{"formula": "MoVO5", "sg": "P4/n, #85", "xc": "HSE06", "remark": "other calculations of this phase find no net moment", "total magnetic moment [μB per formula unit]": 1.00}
{"formula": "Mo8SnZr7O32", "sg": "I-4, #82", "xc": "r2SCAN+U", "total magnetic moment [μB per formula unit]": 16.00}
{"formula": "Rh3Co5", "sg": "Pmm2", "xc": "r2SCAN", "remark": "another spin order may be lower", "total magnetic moment [μB per formula unit]": 11.75}
{"formula": "Cu3Na2KP2", "sg": "R-3m, #166", "xc": "HSEsol", "total magnetic moment [μB per formula unit]": 0.00}
{"formula": "CdCu2GeTe3S", "sg": "Cm, #8", "xc": "r2SCANh", "total magnetic moment [μB per formula unit]": 0.00}
{"formula": "Ta3TeI3Br4", "sg": "P3m1, #156", "xc": "rev-vdW-DF2", "total magnetic moment [μB per formula unit]": 0.00}
{"formula": "Be2PN3", "sg": "Imm2, #44", "xc": "HSE06", "total magnetic moment [μB per formula unit]": 0.00}
{"formula": "Pu2LaB6C3", "sg": "R-3m, #166", "xc": "SOGGA", "remark": "not the ground state", "total magnetic moment [μB per formula unit]": 9.08}
{"formula": "Ba2CdTe3", "sg": "Pnma", "xc": "r2SCAN", "total magnetic moment [μB per formula unit]": 0.00}
{"formula": "NaCsS", "sg": "P63/mmc, #194", "xc": "r2SCAN", "total magnetic moment [μB per formula unit]": 0.00}
{"formula": "alpha-VBiPb2O6", "xc": "r2SCAN+rVV10", "total magnetic moment [μB per formula unit]": 0.00}
{"formula": "K2Ta3Cl9", "sg": "C2/m", "xc": "r2SCAN", "total magnetic moment [μB per formula unit]": 0.00}
{"formula": "Cd2OBr2", "sg": "P3m1, #156", "xc": "r2SCAN+rVV10", "total magnetic moment [μB per formula unit]": 0.00}
{"formula": "Al4Pt3Co", "sg": "Im-3m, #229", "xc": "PBEsol", "total magnetic moment [μB per formula unit]": 1.02}
{"formula": "TcHfBa2O6", "sg": "P4/mmm, #123", "xc": "r2SCAN", "total magnetic moment [μB per formula unit]": 0.00}
{"formula": "Co3ScB2", "sg": "P6/mmm, #191", "xc": "r2SCAN", "total magnetic moment [μB per formula unit]": 0.00}